{"compound": "orthorhombic GeC2O6", "space_group": "C222", "method": "PW91", "unit cell volume [Å³]": 194.6, "number of atoms in the cell": 18}
{"compound": "Tl6ThI10", "space_group": "C2/m", "method": "r²SCAN", "volume of the conventional unit cell (Z = 2) [Å³]": 1678}
{"compound": "orthorhombic Cu2CdSnSe2S2", "space_group": "Fmm2", "method": "r²SCAN", "volume of the unit cell [Å³]": 729.9, "number of formula units Z": 4}
{"compound": "rhombohedral LiYSe", "space_group": "R-3m", "method": "r²SCAN", "volume of the unit cell (hexagonal axes) [Å³]": 412.0, "number of atoms in the cell": 18, "volume per atom [Å³]": 22.89}
{"compound": "orthorhombic SnGeO", "space_group": "Cmcm", "method": "r2SCAN+rVV10", "volume of the conventional unit cell (Z = 4) [Å³]": 224.4}
{"compound": "monoclinic Tl2MnPa2S6", "space_group": "C2/m", "method": "r2SCAN+rVV10", "unit-cell volume [Å³]": 607.6, "number of atoms in the cell": 22, "volume per atom [Å³]": 27.62}
{"compound": "PtCo2Cu3", "space_group": "Pm", "method": "GGA-PBEsol", "cell volume (Z = 1) [Å³]": 70.93}
{"compound": "monoclinic ordered Sn0.5Si0.5O2", "space_group": "C2", "method": "rigid-ion Morse (force field)", "volume of the unit cell (24 atoms) [Å³]": 476.8, "volume per atom [Å³]": 19.87}